Simulation summary

formula & space group & functional & result & measured \\
\hline
monoclinic Pt2Y6C & P21/c & DFT-r2SCAN & hull distance 13 meV/atom; crystal binding energy relative to isolated atoms 5.65 eV atom⁻¹; electronic density of states at the Fermi level N(EF) 0.92 per eV per atom; γ_band 19.44 mJ/(mol K²); ρ 6.97 g/cm3; E_form (SOC) -0.788 eV atom⁻¹ & - \\
tetragonal CoMnTiHf & P4mm & DFT-r2SCAN & hull distance 61 meV/atom; crystal binding energy relative to isolated atoms 4.97 eV atom⁻¹; electronic density of states at the Fermi level N(EF) 0.28 per eV per atom; γ_band 2.68 mJ/(mol K²); ρ 9.86 g/cm3; E_form (SOC) -0.230 eV atom⁻¹ & - \\
Ni2VAl & P4/mmm & DFT-r2SCAN & hull distance 41 meV/atom; crystal binding energy relative to isolated atoms 4.79 eV atom⁻¹; electronic density of states at the Fermi level N(EF) 0.49 per eV per atom; γ_band 4.60 mJ/(mol K²); ρ 6.78 g/cm3 & Ni2VAl (Heusler, Fm-3m): Sommerfeld coefficient 14.168 mJ/(mol K²) \\
tetragonal Sn2AgRhLa & P4/nmm & DFT-r2SCAN & hull distance 0.0 meV/atom; crystal binding energy relative to isolated atoms 4.43 eV atom⁻¹; electronic density of states at the Fermi level N(EF) 0.46 per eV per atom; γ_band 5.40 mJ/(mol K²); ρ 8.41 g/cm3; E_form (SOC) -0.681 eV atom⁻¹ & - \\